DFT results

GaN/Si₀.₇Ba₀.₃O₁.₇ interface / dielectric-dependent PBE0 (remark: a learned potential made the glass) / calculated Eg of the dielectric 7.669 eV
InP/B₂O₃ interface / dielectric-dependent PBE0 (remark: a learned potential made the glass; this method failed its lab check) / calculated Eg of the dielectric 10.383 eV
InAlAs₂/P₀.₈Be₀.₂O₂.₂ interface / dielectric-dependent PBE0 (remark: a learned potential made the glass; this method failed its lab check) / calculated Eg of the dielectric 9.479 eV
4H-SiC/Dy₀.₇Si₀.₃O₁.₆₅ interface / dielectric-dependent PBE0 (remark: a learned potential made the glass; 4f levels left out) / calculated Eg of the dielectric 6.506 eV
single-layer MoS₂/Si₀.₇Mg₀.₃O₁.₀₃N₀.₄₄ interface / dielectric-dependent PBE0 (remark: a learned potential made the glass; this method failed its lab check) / calculated Eg of the dielectric 6.246 eV
single-layer WSe₂/Ge₀.₇Si₀.₃O₂ interface / dielectric-dependent PBE0 (remark: a learned potential made the glass; this method failed its lab check) / calculated Eg of the dielectric 7.446 eV
4H-SiC/Al₀.₈Ti₀.₂O₁.₆ interface / dielectric-dependent PBE0 (remark: a learned potential made the glass) / calculated Eg of the dielectric 6.31 eV
GaN/Hf₀.₇P₀.₃O₂.₁₅ interface / dielectric-dependent PBE0 (remark: a learned potential made the glass) / calculated Eg of the dielectric 7.217 eV
amorphous Si0.9Be0.1O1.16N0.5 on GaN / dielectric-dependent PBE0 (remark: a learned potential made the glass) / calculated Eg of the dielectric 6.829 eV
Si/La₀.₉Hf₀.₁O₁.₅₅ interface / dielectric-dependent PBE0 (remark: a learned potential made the glass; this method failed its lab check) / calculated Eg of the dielectric 5.158 eV
4H-SiC/AlYO₃ interface / dielectric-dependent PBE0 (remark: a learned potential made the glass) / calculated Eg of the dielectric 6.42 eV
4H-SiC/Zr₀.₆Be₀.₄O₁.₆ interface / dielectric-dependent PBE0 (remark: a learned potential made the glass) / calculated Eg of the dielectric 6.021 eV
GaAs/Al₀.₆Nb₀.₄O₁.₉ interface / dielectric-dependent PBE0 (remark: a learned potential made the glass; this method failed its lab check) / calculated Eg of the dielectric 6.285 eV
amorphous Al0.9Er0.1O1.5 on GaN / dielectric-dependent PBE0 (remark: a learned potential made the glass; 4f levels left out) / calculated Eg of the dielectric 7.15 eV